Simulation summary

## Al4CuPt5 (#123)
PET-OMat-S (machine-learned potential) results
volume: 14.5 Å³ per atom

## TiCs6S4 (#186)
r2SCAN+rVV10 results
volume: 37.9 Å³ per atom